Computed values

[r2SCAN+SOC] CsNiCl3-type CsCdBr3, hole carriers: Seebeck coefficient S at T = 900 K and doping concentration 1e+18 cm⁻³ = 754 uV/K, Seebeck coefficient S at T = 900 K and doping concentration 1e+19 cm⁻³ = 555 uV/K, Seebeck coefficient S at T = 900 K and doping concentration 1e+20 cm⁻³ = 358 uV/K, Seebeck coefficient S at T = 900 K and doping concentration 1e+21 cm⁻³ = 166 uV/K
[HSE06+SOC] PtTi3S8 in R-3m, holes: Seebeck coefficient S at T = 900 K and doping concentration 1e+18 cm⁻³ = 273 uV/K, Seebeck coefficient S at T = 900 K and doping concentration 1e+19 cm⁻³ = 434 uV/K, Seebeck coefficient S at T = 900 K and doping concentration 1e+20 cm⁻³ = 261 uV/K, Seebeck coefficient S at T = 900 K and doping concentration 1e+21 cm⁻³ = 106 uV/K